Computed values

formula; symmetry; functional; remark; result
CaLaPt2Si4; Amm2; DFT-PBEsol; -; calculated band gap 0.00 eV
HfZr₅N₅; C2/m; DFT-PBEsol; -; volume 12.8 Å³ per atom
Ba3ZnAl4; Pmmn; DFT-r2SCAN; -; mean interband ε2 from 800 to 2500 nm 20
Mo₂GaC (0001) (P6₃/mmc)/CuAlTe₂ (103) (I4̄2d) interface; -; r2SCAN+rVV10; this method failed a lab check: work of separation; work of separation 2.81 J/m²